* LaZn2Al2 (I4/mmm): r2SCAN superconducting transition temperature for μ* = 0.10 0.00 K, superconducting transition temperature for μ* = 0.16 0.00 K
* Ir2ZrIn (I4/mmm): PBEsol + SOC superconducting transition temperature for μ* = 0.10 0.00 K, superconducting transition temperature for μ* = 0.16 0.00 K
* CaNi2Si (P6_3/mmc): r2SCAN superconducting transition temperature for μ* = 0.10 0.32 K, superconducting transition temperature for μ* = 0.16 0.00 K